Simulation summary

With PET-MAD-S 1.6 (machine-learned potential), we obtain for K₂FCl (P4/mmm, no. 123) a cell volume of 104.3 Å³ and a number of atoms in the cell of 4.

Calculations on AlAgTe₂ (Pmn2₁, no. 31) with PBEsol yield a unit-cell volume (Z = 2) of 241.4 Å³ and a volume per atom of 30.18 Å³.

Calculations on NiAs-type SnPt (P6₃/mmc, no. 194) with r2SCAN yield a cell volume V of 80.92 Å³, a number of formula units Z of 2 and a volume per atom of 20.23 Å³.

With PBEsol, we obtain for ZnCdMg₂O₄ (P4mm, no. 99) a volume of the unit cell of 84.77 Å³ and a number of formula units Z of 1.

With r2SCAN+U, we obtain for Np₂PaK₃O₉ (C2, no. 5) a volume of the unit cell of 482.7 Å³ and a number of formula units Z of 2.

With r2SCAN, we obtain for Ga₃CuCa₄ (Pmm2, no. 25) a cell volume (8 atoms) of 204.9 Å³ and a volume per atom of 25.61 Å³.

Calculations on ordered Zr₀.₇₅Ti₀.₂₅Se₂ (Imm2, no. 44) with PET-OMat-S (machine-learned potential) yield a unit cell volume of 1251 Å³, a number of atoms in the cell of 48 and a volume per atom of 26.06 Å³.

With LDA, we obtain for Sc₆SiGeC₂ (Fm3̄m, no. 225) a cell volume of 657.2 Å³ and a number of atoms in the cell of 40.

Calculations on Sr2AgSi (Amm2) with PBEsol yield a conventional cell volume of 232.8 Å³, a number of atoms in the cell of 8 and a volume per atom of 29.10 Å³.

Calculations on ZnCu₂Sr₂ (C2/m, no. 12) with MACE-MPA-0 (machine-learned potential) yield a unit-cell volume of 255.1 Å³ and a number of formula units Z of 2.

Calculations on BiSb₃ (R3̄m, no. 166) with SCAN yield a cell volume V (hexagonal axes) of 758.6 Å³ and a number of formula units Z of 6.

Calculations on MgP₃ (R3̄m, no. 166) with PBEsol yield a volume of the unit cell (hexagonal axes, 24 atoms) of 446.3 Å³.